Calculated properties

Calculations on monoclinic ZrSeS (space group #11) with r2SCAN+rVV10 yield a cell volume (Z = 2) of 146.4 Å³.